Computed values

Crystal, Space group, Case, Method, Result
NaCu2(SeO4)2(OH)2, C2/m, "(2 0 -1) surface plane, top layer O, then O, Se and H", DFT (r2SCAN), Δz of surface O (positive away from the slab center) -0.30 angstrom
DyTaO4, P2/c, "(001) surface, ending in O over O and DyTa", DFT (r2SCAN), Δz of surface O (positive away from the slab center) -0.19 angstrom
LaRu2Ge2 (lanthanum ruthenium germanide), I4/mmm, "(1 0 1) surface plane, top layer Ge, then Ru", DFT (r2SCAN), Δz of surface Ge (positive away from the slab center) 0.07 angstrom
RbCuO2 (rubidium copper oxide), Cmcm, "(1 1 0) surface plane, top layer Rb, then 2 O", DFT (r2SCAN), Δz of surface Rb (positive away from the slab center) -0.09 angstrom